DFT results

Formula & Symmetry & System & Theory & Remark & Binding energy of a single interstitial P atom [eV] & Partial atomic volume of a single added P atom [Å3] \\
\hline
ScZr$_3$N$_4$ & Pm-3m & P interstitial (P$_{\mathrm{i}}$) & r²SCAN & with one N atom pushed out of its site & -5.59 & 21.6 \\